Calculated properties

According to DFT (r2SCAN), CuRu3Y4 (space group P4/mmm, No. 123) has a volume-specific absorption cross-section σ_abs/V of a small sphere in H₂O (400–700 nm) of 20 μm²/μm³ and a volume-specific absorption cross-section σ_abs/V of a small sphere in H₂O (700–1350 nm) of 6.2 μm²/μm³.